compound, space group, theory, unit cell volume [Å³], number of atoms in the cell
zinc manganese oxide Zn2Mn3O8, Pmn21, r2SCAN+U, 263.9, 26